Within hybrid DFT (HSE06), a missing Y atom in orthorhombic perovskite yttrium scandate is found to have a (+/-) transition level above the valence band of 1.36 eV, a (+/-) transition level below the conduction band of 4.97 eV, a (-/3-) transition level above the valence band of 1.60 eV and a (-/3-) transition level below the conduction band of 4.73 eV.
Within r²SCAN+rVV10 with HSE06 band edges, O replacing Bi in half-Heusler BiPdLa is found to have a (+/0) donor level above the valence band of 0.46 eV and a (+/0) donor level below the conduction band of 0.01 eV.
Within DD-RSH-CAM, interstitial O in CaH2P2O7 [C2/c] is found to have a (-/2-) double acceptor level above the valence band of 5.07 eV and a (-/2-) double acceptor level below the conduction band of 5.62 eV.
Cl on O's site in BaGa4O7 [Pmn21] (site 4b at 0.13 0.72 0.86) was studied in r²SCAN with HSE06 band edges (remark: further charges may be stable), where its (+/-) transition level above the valence band equals 4.53 eV.
O replacing Sb in anti-La2O3-type Mg$_3$Sb$_2$ was studied in DD-RSH-CAM, where its (+/0) donor level above the valence band equals 0.62 eV and its (+/0) donor level below the conduction band equals 0.00 eV.
Within DD-RSH-CAM, O vacancy in NdB3O6 [C2/c] (site 8f at 0.11 0.11 0.71) (remark: further charges may be stable; 4f levels left out) is found to have a (2+/0) transition level above the valence band of 5.39 eV, a (2+/0) transition level below the conduction band of 4.19 eV, a (0/2-) transition level above the valence band of 7.79 eV and a (0/2-) transition level below the conduction band of 1.79 eV.
Within hybrid DFT (HSE06), S on Zn's site in Zn4SeS3 [R3m] (site 3a at 0 0 0.5) (remark: further charges may be stable) is found to have a (+/0) donor level above the valence band of 0.34 eV, a (+/0) donor level below the conduction band of 2.38 eV, a (0/-) acceptor level above the valence band of 1.55 eV, a (0/-) acceptor level below the conduction band of 1.17 eV, a (-/2-) double acceptor level above the valence band of 1.65 eV and a (-/2-) double acceptor level below the conduction band of 1.07 eV.
Cl replacing O in brownmillerite In$_2$Sr$_2$O$_5$ [Ima2] (Wyckoff position 8c at (0.14, 0.08, 0.44)) was studied in r²SCAN with HSE06 band edges (remark: further charges may be stable), where its (+/-) transition level above the valence band equals 2.20 eV and its (+/-) transition level below the conduction band equals 0.10 eV.
Within DD-RSH-CAM, a native vanadium interstitial in tetragonal scheelite bismuth orthovanadate [I4$_1$/a] is found to have a (0/-) acceptor level above the valence band of 3.41 eV.
Within hybrid DFT (HSE06), a missing Ag atom in orthorhombic Ag$_2$GeTeS$_2$ [Imm2] is found to have a (0/-) acceptor level above the valence band of 0.03 eV and a (0/-) acceptor level below the conduction band of 0.95 eV.
Within DFT (r2SCAN), a defect pair of Se replacing P and a missing P atom in zinc blende indium(III) phosphide (remark: the host may rearrange around Se_P–v_P(0)) is found to have a (2+/0) transition level above the valence band of 0.52 eV.
F replacing O in monoclinic Bi$_2$CaO$_4$ [C2/c] (8f site at (0.1, 0.06, 0.28)) was studied in r²SCAN with HSE06 band edges, where its (+/-) transition level above the valence band equals 3.34 eV and its (+/-) transition level below the conduction band equals 0.33 eV.
Within hybrid DFT (HSE06), a missing Er atom in orthorhombic CdErCsTe$_3$ [Cmcm] (remark: 4f levels left out) is found to have a (-/3-) transition level above the valence band of 1.02 eV and a (-/3-) transition level below the conduction band of 1.17 eV.
Within DFT (r2SCAN), the Cl interstitial in a-O-Sc (40 at.% Sc, balance O) (mean of the individual site values) (remark: the same calculation in HSE06 failed its lab check; a learned potential made the glass) is found to have a (+/0) donor level above the valence band of 1.20 eV, a (0/-) acceptor level above the valence band of 0.52 eV and a (+/-) transition level above the valence band of 0.86 eV.
Within r²SCAN with HSE06 band edges, N on In's site in InGa7N8 [Cm] is found to have a (2+/+) double donor level above the valence band of 0.62 eV, a (2+/+) double donor level below the conduction band of 2.07 eV, a (+/0) donor level above the valence band of 1.90 eV and a (+/0) donor level below the conduction band of 0.79 eV.
Nb replacing Ti in brookite titania [Pbca] was studied in hybrid DFT (HSE06) (remark: further charges may be stable), where its (+/0) donor level above the valence band equals 3.78 eV and its (+/0) donor level below the conduction band equals 0.09 eV. As measured, TiO2 (phase not stated) has a defect level below the conduction band of 0.05 eV (for Nb, donor, approximate ionization energy).
W replacing Al in wurtzite aluminum nitride was studied in DD-RSH-CAM, where its (3+/2+) triple donor level above the valence band equals 2.02 eV, its (3+/2+) triple donor level below the conduction band equals 4.45 eV, its (2+/+) double donor level above the valence band equals 2.59 eV, its (2+/+) double donor level below the conduction band equals 3.88 eV, its (+/0) donor level above the valence band equals 4.72 eV and its (+/0) donor level below the conduction band equals 1.75 eV.
N on O's site next to a vacancy of In in InGaZnO4 [P2/m] (an ordered alloy) was studied in PBE0 (remark: N_O–v_In(+4) may not be converged; N_O–v_In(+2) may not be converged), where its (4+/2+) transition level above the valence band equals 1.36 eV.
A missing Te atom in zinc blende ZnTe was studied in DD-RSH-CAM, where its (2+/0) transition level above the valence band equals 1.07 eV and its (2+/0) transition level below the conduction band equals 1.73 eV.
Within r²SCAN+rVV10 with HSE06 band edges, interstitial Se in Bi2Se2S [Pnma] is found to have a (2+/0) transition level above the valence band of 0.64 eV, a (2+/0) transition level below the conduction band of 0.89 eV, a (0/2-) transition level above the valence band of 1.43 eV and a (0/2-) transition level below the conduction band of 0.10 eV.
Within r²SCAN with HSE06 band edges, Nb on Sr's site in SrNb2O6 [P21/c] (remark: further charges may be stable) is found to have a (3+/2+) triple donor level above the valence band of 3.30 eV and a (2+/+) double donor level above the valence band of 3.90 eV.
Within hybrid DFT (HSE06), P on Si's site in chalcopyrite ZnSiAs2 [I-42d] is found to have a (+/0) donor level above the valence band of 1.38 eV, a (+/0) donor level below the conduction band of 0.39 eV, a (0/-) acceptor level above the valence band of 1.47 eV and a (0/-) acceptor level below the conduction band of 0.30 eV.
Within hybrid DFT (HSE06), Fe replacing Zr in orthorhombic ZrSr$_2$O$_4$ [Pbam] (remark: further charges may be stable) is found to have a (+/0) donor level above the valence band of 0.50 eV, a (+/0) donor level below the conduction band of 4.61 eV, a (0/-) acceptor level above the valence band of 1.42 eV, a (0/-) acceptor level below the conduction band of 3.69 eV, a (-/2-) double acceptor level above the valence band of 3.27 eV and a (-/2-) double acceptor level below the conduction band of 1.84 eV.
Mg replacing Al in rhombohedral aluminium carbide (Wyckoff position 6c at (0, 0, 0.29)) was studied in DD-RSH-CAM, where its (0/-) acceptor level above the valence band equals 0.09 eV and its (0/-) acceptor level below the conduction band equals 2.22 eV.